Computed values

compound; symmetry; system; functional; result
Nb3AlC2; No. 194; (10-10) surface, top layer 0.5 Al (out of NbAl), then Nb (out of NbC), C (out of NbC), NbAl0.5 (out of NbAl) and NbC; r²SCAN; outward relaxation of surface Al atoms relative to the slab center -0.24 Å
magnesium indium oxide; No. 91; (100) surface, top layer half a layer of O, then half a layer of In, half a layer of O and MgIn3O4; r²SCAN; outward relaxation of surface O atoms relative to the slab center 0.01 Å
RbNaTiO3; No. 15; (010) surface, top layer Rb, then O; r²SCAN; outward relaxation of surface Rb atoms relative to the slab center -0.12 Å
MgB2C2; No. 58; (011) surface, top layer C, then B; r²SCAN; outward relaxation of surface C atoms relative to the slab center 0.10 Å